Computed values

Task: estimate the r2SCAN+rVV10 result for SrZnCl4 (I41/a).
Answer: per-axis rms displacement of Sr atoms from equilibrium at 0 K 0.047 Å, per-axis rms displacement of Zn atoms from equilibrium at 0 K 0.050 Å and per-axis rms displacement of Cl atoms from equilibrium at 0 K 0.062 Å

Task: estimate the r2SCAN+U result for BiCrGeO6 (P42nm).
Answer: per-axis rms displacement of Bi atoms from equilibrium at 0 K 0.026 Å, per-axis rms displacement of Cr atoms from equilibrium at 0 K 0.035 Å, per-axis rms displacement of Ge atoms from equilibrium at 0 K 0.033 Å and per-axis rms displacement of O atoms from equilibrium at 0 K 0.053 Å

Q: What does DFT-r2SCAN give for La2O2(O2) (C2/m)?
A: The per-axis rms displacement of La atoms from equilibrium at 0 K is 0.032 Å and the per-axis rms displacement of O atoms from equilibrium at 0 K is 0.060 Å.

Task: estimate the DFT-r2SCAN result for CuCrHfS4 (Imma).
Answer: per-axis rms displacement of Cu atoms from equilibrium at 0 K 0.048 Å, per-axis rms displacement of Cr atoms from equilibrium at 0 K 0.042 Å, per-axis rms displacement of Hf atoms from equilibrium at 0 K 0.035 Å and per-axis rms displacement of S atoms from equilibrium at 0 K 0.048 Å

Task: estimate the DFT-r2SCAN result for Cd2(SO4)(OH)2 (C2/c).
Answer: per-axis rms displacement of Cd atoms from equilibrium at 0 K 0.041 Å, per-axis rms displacement of H atoms from equilibrium at 0 K 0.136 Å, per-axis rms displacement of S atoms from equilibrium at 0 K 0.045 Å and per-axis rms displacement of O atoms from equilibrium at 0 K 0.065 Å

Task: estimate the DFT-r2SCAN result for Ni3B (Pnma).
Answer: per-axis rms displacement of Ni atoms from equilibrium at 0 K 0.039 Å and per-axis rms displacement of B atoms from equilibrium at 0 K 0.060 Å

Q: What does DFT-r2SCAN give for BaMnP2S8 (P-3)?
A: The per-axis rms displacement of Ba atoms from equilibrium at 0 K is 0.045 Å, the per-axis rms displacement of Mn atoms from equilibrium at 0 K is 0.043 Å, the per-axis rms displacement of P atoms from equilibrium at 0 K is 0.047 Å and the per-axis rms displacement of S atoms from equilibrium at 0 K is 0.056 Å.

Q: What does r2SCAN+U give for MgMn2O4 (Imma)?
A: The per-axis rms displacement of Mg atoms from equilibrium at 0 K is 0.048 Å, the per-axis rms displacement of Mn atoms from equilibrium at 0 K is 0.038 Å and the per-axis rms displacement of O atoms from equilibrium at 0 K is 0.052 Å.